Simulation summary

1. BCrO4Pb (space group Pnma), 300 K: r2SCAN+U frequency below which heat is carried (50%) 42 cm-1, frequency below which heat is carried (90%) 192 cm-1